Simulation summary

HfSnGeSiO$_{8}$ (P-1, #2) by DFT-LDA -> unit cell volume (12 atoms) 122.5 Å³, volume per atom 10.21 Å³
Bi2InS4I (C2/m) by hybrid DFT (HSE06) -> cell volume V (16 atoms) 448.1 Å³
Y$_{3}$NiZn$_{2}$ (P2/m, #10) by DFT (PBEsol) -> unit-cell volume (6 atoms) 123.5 Å³
Ba3SSe2 (Immm) by PET-OMat-S (machine-learned potential) -> volume of the conventional unit cell 433.5 Å³, number of formula units Z 2, volume per atom 36.12 Å³
Cu9Hg2Ge (P4/mmm) by WC -> unit cell volume 157.5 Å³, number of atoms in the cell 12
YNi$_{4}$Sn (Cmmm, #65) by HISS -> unit cell volume (12 atoms) 178.8 Å³
Hf$_{4}$PtZn (P4/mmm, #123) by PET-MAD-S 1.6 (machine-learned potential) -> unit cell volume (6 atoms) 116.3 Å³, volume per atom 19.39 Å³
InGaAs2 (P4/mmm) by DFT (r2SCAN) -> unit-cell volume (4 atoms) 84.41 Å³